DFT results

Bi1 La1 O3 (space group P2₁/c) | r2SCAN meta-GGA (remark: has imaginary modes; without LO-TO splitting) | highest phonon wavenumber at q = 0 (without LO–TO splitting): 561 cm^-1
Ag1 Ga1 O4 Zn2 (space group I4̄2m), Ni_{Zn}, in equilibrium with the competing phases the host would decompose into | r2SCAN with HSE06 band edges (remark: further charges may be stable) | midgap formation energy: 0.85 eV
K4CuAgSb2 (space group C2/m) | r2SCAN+rVV10 | effective mass mn* for electrons 2° away from the c axis: 0.21 m_e | effective electron mass in the b direction: 0.78 m_e | electron eff. mass (2° off the (100) normal): 0.93 m_e
Ag1 Ga1 Se3 Zn1 (space group Cm) | HSE06 + spin-orbit coupling | undoped Seebeck coefficient α at 900 K (scattering rate ∝ DOS): -608 μV K⁻¹
Ge1 Hf2 Ir1 (space group P2₁/m) | r2SCAN meta-GGA | mean atomic volume: 19 Å^3/atom
Al1 Fe1 V1 (space group I4mm) | r2SCAN meta-GGA | small-sphere absorption in water over the 400–700 nm range: 11 μm²/μm³ | small-sphere absorption in water over the 700–1350 nm range: 4.9 μm²/μm³
magnesium ditantalate (space group Pmn2₁), T = 600 K | r2SCAN meta-GGA | force from third-order IFCs as % of that from second-order IFCs at classical thermal displacements: 19 | percent 4-phonon contribution to τ⁻¹ of heat-carrying phonons: 12 | wave-like tunneling share of κL in percent: 28
Fm-3m PbF2(110) on P-4m2 InGaAs2(100) [zincblende (110)] | r2SCAN+rVV10 with HSE06 band edges | VBO (PbF₂ relative to InGaAs₂): -3.43 eV | CBO (PbF₂ relative to InGaAs₂): 1.43 eV
Fe5 Ga1 Ir6 (space group Cmmm) | r2SCAN meta-GGA | N(EF): 0.25 per eV per atom
Nb1 O6 Ta2 (space group P4₂/mnm) | r2SCAN meta-GGA | Nb spin moment magnitude (with SOC): 0.31 μ_B
C1 Cu1 Zr3 (space group Cmcm) | r2SCAN meta-GGA | Zr–C nearest-neighbor distance: 2.29 Å | Zr–Cu nearest-neighbor distance: 2.74 Å
Ag1 Au1 Sr1 Zn1 (space group R3m) | r2SCAN meta-GGA | bandgap calculated with spin–orbit coupling (SOC): 0.00 eV